Simulation summary

At the GGA-PBEsol level, Zn2TaN3 (zinc tantalum nitride) (#36) shows a mean high-frequency relative permittivity of 7.042 and a directionally averaged long-wavelength refractive index of 2.654.

According to r2SCAN meta-GGA, HgSb2F8 (C2/m) has a mean high-frequency relative permittivity of 2.918 and a directionally averaged long-wavelength refractive index of 1.708.